DFT results

Task: estimate the r²SCAN+rVV10 result for YBiSe<sub>3</sub> in P2<sub>1</sub>/m.
Answer: distance to the convex hull 36 meV per atom, crystal binding energy relative to isolated atoms 4.28 eV atom⁻¹, mass density 5.94 g/cc and formation energy with SOC -1.224 eV atom⁻¹

Task: estimate the r2SCAN result for Sn3GeO5 in P21.
Answer: distance to the convex hull 90 meV per atom, crystal binding energy relative to isolated atoms 4.56 eV atom⁻¹, mass density 5.69 g/cc and formation energy with SOC -1.459 eV atom⁻¹

Q: What does r2SCAN give for Ge<sub>3</sub>Ir<sub>2</sub>Te<sub>3</sub> in R-3?
A: The distance to the convex hull is 0.0 meV per atom, the crystal binding energy relative to isolated atoms is 4.49 eV atom⁻¹, the mass density is 8.95 g/cc and the formation energy with SOC is -0.384 eV atom⁻¹.

Task: estimate the r²SCAN+rVV10 result for NiS6F2 in C2/m.
Answer: distance to the convex hull 211 meV per atom, crystal binding energy relative to isolated atoms 3.34 eV atom⁻¹ and mass density 2.86 g/cc

Task: estimate the r2SCAN result for K<sub>2</sub>Pu(BO<sub>3</sub>)<sub>2</sub> in R-3m.
Answer: distance to the convex hull 34 meV per atom, crystal binding energy relative to isolated atoms 5.86 eV atom⁻¹, mass density 4.74 g/cc and formation energy with SOC -2.748 eV atom⁻¹

Q: What does r²SCAN+U give for Tl<sub>4</sub>WF<sub>7</sub> in C2/m?
A: The distance to the convex hull is 60 meV per atom and the mass density is 7.59 g/cc.

Task: estimate the r²SCAN+rVV10 result for TlMgTeI in P3m1.
Answer: distance to the convex hull 55 meV per atom, crystal binding energy relative to isolated atoms 2.85 eV atom⁻¹, mass density 5.41 g/cc and formation energy with SOC -0.777 eV atom⁻¹

Q: What does r2SCAN give for HfGeO<sub>4</sub> in I4<sub>1</sub>/amd?
A: The distance to the convex hull is 20 meV per atom, the crystal binding energy relative to isolated atoms is 6.41 eV atom⁻¹, the mass density is 7.52 g/cc and the formation energy with SOC is -2.804 eV atom⁻¹.

Task: estimate the r²SCAN+rVV10 result for orthorhombic RbLi₂As in Pmmn, no. 59.
Answer: distance to the convex hull 0.0 meV per atom, crystal binding energy relative to isolated atoms 2.49 eV atom⁻¹ and mass density 2.94 g/cc

Q: What does r2SCAN give for Zn<sub>3</sub>SnF<sub>8</sub> in Cm?
A: The distance to the convex hull is 102 meV per atom, the crystal binding energy relative to isolated atoms is 3.67 eV atom⁻¹, the mass density is 4.16 g/cc and the formation energy with SOC is -2.440 eV atom⁻¹.

Task: estimate the r²SCAN+rVV10 result for K<sub>6</sub>EuI<sub>8</sub> in Fm-3m.
Answer: distance to the convex hull 8 meV per atom, crystal binding energy relative to isolated atoms 3.02 eV atom⁻¹, mass density 3.43 g/cc and formation energy with SOC -1.703 eV atom⁻¹

Task: estimate the r2SCAN result for K<sub>5</sub>Y<sub>2</sub>Si<sub>4</sub>O<sub>13</sub>F in P2<sub>1</sub>/m.
Answer: distance to the convex hull 0.0 meV per atom, crystal binding energy relative to isolated atoms 5.80 eV atom⁻¹ and mass density 3.19 g/cc